cubic intermetallic Ti$_4$Ta$_3$Ni [Im$\bar{3}$m, No. 229]; r2SCAN meta-GGA; heat of formation: 0.1 eV/atom
HfSiO$_4$(110)/Na$_2$Te(110) heterointerface; r²SCAN+rVV10 with HSE06 band edges; valence band discontinuity ΔE$_v$ (positive if higher in HfSiO$_4$): -3.16 eV; conduction band discontinuity ΔE$_c$ (positive if higher in HfSiO$_4$): 1.41 eV
Cs6ScS4 [P63mc]; r²SCAN+rVV10; heat of formation: -1.5 eV/atom
rhombohedral intermetallic V$_4$W [R$\bar{3}$m, No. 166]; PET-MAD-S 1.6 (machine-learned potential); G$_H$: 40.77 GPa; polycrystalline Young's modulus (Hill): 112.3 GPa; elastic constant C$_{11}$: 204.4 GPa; elastic constant C$_{12}$: 121.4 GPa; elastic constant C$_{13}$: 133.3 GPa; elastic constant C$_{33}$: 196.0 GPa
Pd3In [Fm-3m], on the lattice of Pd3Al; PBEsol+DMFT; largest lasting magnetic moment of any d shell in the paramagnetic regime: 0.010 μB; largest equal-time local magnetic moment of any d shell: 0.674 μB; quasiparticle mass enhancement: 1.030
monoclinic NaSi (sodium silicide) [C2/c, No. 15]; r²SCAN shifted to the HSE06 gap; n(0): 3.02; high-frequency dielectric constant: 9.11; n at 589 nm: 3.92; optical birefringence (λ → ∞): 0.087; birefringence at 589 nm: 0.336; direct absorption edge (α = 1 μm⁻¹): 1.83 eV
trigonal Zr$_2$C (zirconium carbide) [P$\bar{3}$m1, No. 164], Ti$_{Zr}$ center, 25% Ti substitution; GGA-PBEsol; density of states within about 0.4 eV of the Fermi energy: 0.853 states/eV per atom
triclinic C$_{22}$H$_{28}$CuN$_2$O$_{10}$ [P$\bar{1}$, No. 2]; r²SCAN+rVV10; ΔE$_{hull}$: 193 meV per atom; crystal binding energy relative to isolated atoms: 4.77 eV/atom; density ρ: 1.62 g cm⁻³